Computed values

formula  space group  theory  lowest optical phonon at the zone centre (negative if imaginary) [cm⁻¹]
Al3P2As  P3m1  PET-OMAD-S (machine-learned potential)  70.93